RbK7GaSn [P3m1, #156] by r2SCAN => conventional cell volume 630.2 Å³, number of atoms in the cell 10
GeSiO3 [Pm-3m, #221] by HSE06 => conventional cell volume (Z = 1) 45.45 Å³, volume per atom 9.091 Å³
SrTiO3 [Imma, #74] by PBEsol => unit-cell volume (Z = 4) 236.1 Å³
Ta3NbV2N6 [P3, #143] by RPBE => cell volume V 133.4 Å³, number of formula units Z 1, volume per atom 11.11 Å³
ZnSiS3 [R-3] by PBEsol+D3(BJ) => cell volume V (hexagonal axes, Z = 6) 489.9 Å³
MgHg2Zn2Te5 [Imm2] by PBEsol => volume of the unit cell 630.7 Å³, number of formula units Z 2
CaRh6Si4 [P-6m2, #187] by r2SCAN => unit cell volume 158.3 Å³, number of formula units Z 1
Sc2GaAlO6 [R3, #146] by SevenNet-l3i5 (machine-learned potential) => unit cell volume (hexagonal axes) 318.8 Å³, number of formula units Z 3, volume per atom 10.63 Å³
ordered Ge0.125Si0.875 [P3m1, #156] by GFN1-xTB (tight binding) => cell volume V (8 atoms) 178.2 Å³
Ni2FeCo [I-4m2, #119] by MEAM (force field) => unit cell volume 90.34 Å³, number of formula units Z 2
SbSe2 [C2/m, #12] by r2SCAN+rVV10 => unit cell volume 667.2 Å³, number of atoms in the cell 24, volume per atom 27.80 Å³
AlPO4 [Cmcm, #63] by r2SCAN0 => unit cell volume (Z = 4) 227.5 Å³, volume per atom 9.480 Å³
CdLa2SiO6 [R-3, #148] by LAK => unit-cell volume (hexagonal axes) 381.7 Å³, number of formula units Z 3, volume per atom 12.72 Å³
B2 TbAl by r2SCAN => unit cell volume 46.76 Å³, number of formula units Z 1
ZnSn5O6 [P4mm, #99] by PBE+D3(BJ) => unit cell volume 207.6 Å³, number of formula units Z 1, volume per atom 17.30 Å³
Sr16TiSn15O48 [I4/m, #87] by HSE06 => unit-cell volume (160 atoms) 2094 Å³
CsLiSe2 [P6_3/mmc, #194] by PET-OMat-S (machine-learned potential) => unit cell volume 265.9 Å³, number of formula units Z 2, volume per atom 33.24 Å³
Mn3Rh4Al [Pmmm, #47] by r2SCAN => conventional cell volume (Z = 1) 110.2 Å³
monoclinic CoGe by PET-OMat-S (machine-learned potential) => cell volume V (16 atoms) 214.3 Å³
MgGeBr4 [R-3m, #166] by HSE06+D3 => conventional cell volume (hexagonal axes, 18 atoms) 486.9 Å³, volume per atom 27.05 Å³
MgSc2SiO6 [R-3, #148] by PBEsol => conventional cell volume (hexagonal axes) 295.4 Å³, number of formula units Z 3
TiNi4Ga3 [P4/mmm] by r2SCAN => unit cell volume (8 atoms) 97.68 Å³
CsPt [R-3m, #166] by optB86b-vdW => unit-cell volume (hexagonal axes) 419.2 Å³, number of formula units Z 6, volume per atom 34.93 Å³
Hg4Cu3 [I4/mmm, #139] by r2SCAN => cell volume V 245.1 Å³, number of atoms in the cell 14, volume per atom 17.51 Å³